formula  symmetry  case  functional  remark  result
8H-zinc sulphide  -  zinc vacancy, on the 2b lattice site, (x, y, z) = (1/3, 2/3, 0.12)  r2SCAN with HSE06 band edges  further charges may be stable  number of unpaired electrons (q = +2) 0.00; number of unpaired electrons (q = -1) 1; number of unpaired electrons (q = -2) 0.00
ZrCuLiS3  P2_1/m  -  HSE06  -  theoretical lowest direct bandgap 1.34 eV; theoretical Eg^SOC 1.12 eV
PtIrCaGe2  I-4m2  -  r2SCAN  -  mean Bader basin volume V_Bader of Ca 13.3 Å³; mean Bader basin volume V_Bader of Ir 21.5 Å³; mean Bader basin volume V_Bader of Pt 21.4 Å³; mean Bader basin volume V_Bader of Ge 17.1 Å³
Cu2IrNi  P4mm  -  r2SCAN  -  density of states at the Fermi level 0.52 per eV per atom